First-principles data

With r²SCAN+rVV10, we obtain for Ge₃Te₄ (space group R-3m, No. 166) an imaginary part of the interband dielectric function at 0.5 eV of 22, an imaginary part of the interband dielectric function at 0.75 eV of 18, an imaginary part of the interband dielectric function at 1 eV of 12, an imaginary part of the interband dielectric function at 1.25 eV of 19, an imaginary part of the interband dielectric function at 1.5 eV of 18 and an imaginary part of the interband dielectric function at 2 eV of 25.

With HSE06, we obtain for Sr₂Cu(SeO₃)₃ (space group P-1, No. 2) a computed smallest direct gap of 3.75 eV.

Calculations on Mg2NF (space group I41/amd) with r2SCAN yield a largest phonon frequency in the Brillouin zone of 699 cm^-1, a maximum ω_LO(Γ) of 699 cm^-1, an average phonon frequency ⟨ω⟩ of 354 cm^-1, a Debye temp. (from avg. phonon frequency) of 679 K, a widest gap in the phonon density of states of 0 cm^-1 and a zero-point vibrational energy of 65.8 meV per atom.

Calculations on MgPt₄Ni₄ (space group I4/mmm, No. 139) with LDA yield a total magnetic moment per atom of 0.10 Bohr magnetons per atom.

With PBEsol, we obtain for Co2Rh3Al4 (space group Pmmm) a calculated density of 6.207 g/cc, a mean NN distance of 2.467 Å, a lattice parameter along the a axis of 4.144 Å, a cell parameter along the b axis of 4.181 Å, a c of 8.253 Å and an average of the 10 shortest interatomic distances from the Rh site of 2.547 Å.

Calculations on NiVTe (space group P-3m1, No. 164) with r²SCAN+rVV10 yield a total magnetic moment per atom of 0.04 Bohr magnetons per atom.

With r2SCAN, we obtain for La4PtAu3 (space group Pmm2) a DOS at E_F of 0.82 per eV per atom.

With r2SCAN, we obtain for a (1-11) slab of Zr₆CuO (space group P-1, No. 2) a surface energy σ of 1.73 J/m2.

With HSE06 + spin-orbit coupling, we obtain for electrons in Ag2GeO3 (space group P212121) a maximum power factor per unit relaxation time (PF/τ) at 600 K of 7.4 ×10¹⁰ W/(m K² s) and a maximum power factor per unit relaxation time (PF/τ) at 900 K of 13 ×10¹⁰ W/(m K² s).

With r2SCAN, we obtain for SrNi₆As₂ (space group P4/mmm, No. 123) a n(Ni 3d) per atom summed over filled states of 8.9, a normalized first moment of the occupied Ni 3d projected density of states about E_F of -1.91 eV, a n(As 4s) per atom summed over filled states of 1.7, a normalized first moment of the occupied As 4s projected density of states about E_F of -11.79 eV, a n(As 4p) per atom summed over filled states of 4.1 and a normalized first moment of the occupied As 4p projected density of states about E_F of -4.03 eV.

Calculations on InAl₃Ga₂Se₅S (space group Cm, No. 8) with rev-vdW-DF2 yield a volume of 25.2 A^3/atom.

Calculations on ScAl₂Si₂ (space group P-3m1, No. 164) with PBEsol yield a bulk modulus B of 86 GPa.